1. Rb2K3NaCl6 (space group C2/m): r2SCAN+rVV10 quadrupole coupling size (Na) 0.518 MHz, highest NQR line (Na) 0.269 MHz
2. K3Mn2Br2Cl5 (space group I4/mmm): r2SCAN+U+rVV10 quadrupole coupling size (Br) 82.5 MHz, highest NQR line (Br) 41.2 MHz
3. Sr4AsS2 (space group Cmcm): r2SCAN+rVV10 quadrupole coupling size (S) 0.762 MHz, highest NQR line (S) 0.399 MHz
4. double perovskite LiLa₂SbO₆: r2SCAN quadrupole coupling size (La) 59.7 MHz, highest NQR line (La) 12.7 MHz, field gradient Vzz (Sb) -1.45 ×10²¹ V/m², field gradient's asymmetry (Sb) 0.65, quadrupole coupling size (Sb) 19.0 MHz, highest NQR line (Sb) 5.33 MHz
5. Bi2 Rb2 Se6 U1 (space group C2/m): r2SCAN+rVV10 quadrupole coupling size (Bi) 65.5 MHz, highest NQR line (Bi) 10.9 MHz
6. Ba1 Ru1 Sn3 (space group I4mm): r2SCAN quadrupole coupling size (Ru) 32.0 MHz, highest NQR line (Ru) 9.60 MHz
7. Ca2 La1 N1 Sb1 (space group P4/mmm): r2SCAN quadrupole coupling size (La) 158 MHz, highest NQR line (La) 33.9 MHz, field gradient Vzz (Sb) 6.14 ×10²¹ V/m², field gradient's asymmetry (Sb) 0.00, quadrupole coupling size (Sb) 80.6 MHz, highest NQR line (Sb) 24.2 MHz
8. Cu2 Fr2 S4 Ti1 (space group P4₂/mcm): r2SCAN+rVV10 quadrupole coupling size (S) 8.52 MHz, highest NQR line (S) 4.43 MHz
9. π-phase Cr₃Ni₂N: r2SCAN quadrupole coupling size (Ni) 7.25 MHz, highest NQR line (Ni) 3.68 MHz, field gradient Vzz (N) -0.89 ×10²¹ V/m², field gradient's asymmetry (N) 0.04, quadrupole coupling size (N) 0.439 MHz, highest NQR line (N) 0.334 MHz
10. Al2 Ge1 Pt1 Sr1 (space group I4mm): r2SCAN quadrupole coupling size (Al) 8.81 MHz, highest NQR line (Al) 2.60 MHz
11. CrH2Cl6 (space group C2/c): r2SCAN+U+rVV10 quadrupole coupling size (H) 0.154 MHz, highest NQR line (H) 0.116 MHz
12. CsMo3S3 (space group P63/m): r2SCAN quadrupole coupling size (Mo) 3.61 MHz, highest NQR line (Mo) 0.997 MHz, field gradient Vzz (S) -2.89 ×10²¹ V/m², field gradient's asymmetry (S) 0.11, quadrupole coupling size (S) 4.85 MHz, highest NQR line (S) 2.43 MHz